DFT results

CuRuO(AsO$_4$) in P$\bar{1}$, #2 / DFT-r2SCAN / shear modulus 56.1 GPa / Young's modulus 148 GPa / Poisson ratio 0.32 / density 5.95 g/cm³ / hydrostatic bulk modulus 128 GPa / universal anisotropy index 0.90
WPt$_3$Cu$_2$ in P4/mmm, #123 / DFT-r2SCAN / shear modulus 95.5 GPa / Young's modulus 252 GPa / Poisson ratio 0.32 / density 17.6 g/cm³ / hydrostatic bulk modulus 235 GPa / universal anisotropy index 0.72
Sc6SiS4 in Cmcm / DFT-r2SCAN / shear modulus 48 GPa / Young's modulus 123 GPa
Y$_6$C$_2$NSe$_3$ in C2/m, #12 / DFT-r2SCAN / shear modulus 73.9 GPa / Young's modulus 180 GPa / Poisson ratio 0.22 / density 5.68 g/cm³ / hydrostatic bulk modulus 108 GPa / universal anisotropy index 0.15
TaPtSi in Pnma / DFT-r2SCAN / shear modulus 82.4 GPa / Young's modulus 222 GPa / Poisson ratio 0.35 / density 14.8 g/cm³ / hydrostatic bulk modulus 240 GPa / universal anisotropy index 0.14
LaTaSn in P4/nmm / DFT-r2SCAN / shear modulus 38.4 GPa / Young's modulus 99.2 GPa / Poisson ratio 0.29 / density 9.16 g/cm³ / hydrostatic bulk modulus 79.2 GPa / universal anisotropy index 2.2
C$_{16}$H$_2$O$_6$N$_{16}$Se$_{18}$S$_2$ in P$\bar{1}$, #2 / r2SCAN+D4 / shear modulus 3 GPa / Young's modulus 9 GPa
CaPtRh2O6 in Cmmm / DFT-r2SCAN / shear modulus 77 GPa / Young's modulus 207 GPa
PdIrSe$_4$ in P2/m, #10 / r2SCAN+rVV10 / shear modulus 32.8 GPa / Young's modulus 85.3 GPa / Poisson ratio 0.30 / density 8.56 g/cm³ / hydrostatic bulk modulus 64.0 GPa / universal anisotropy index 1.7
LiMg$_6$ScO$_8$ in P4/mmm, #123 / DFT-r2SCAN / shear modulus 129 GPa / Young's modulus 306 GPa
FeCu$_5$ in C2/m, #12 / DFT-r2SCAN / shear modulus 57.5 GPa / Young's modulus 154 GPa / Poisson ratio 0.34 / density 8.91 g/cm³ / hydrostatic bulk modulus 160 GPa / universal anisotropy index 1.8
Rh$_3$P$_2$ in P$\bar{4}$m2, #115 / DFT-r2SCAN / shear modulus 65.7 GPa / Young's modulus 179 GPa / Poisson ratio 0.37 / density 8.87 g/cm³ / hydrostatic bulk modulus 216 GPa / universal anisotropy index 0.20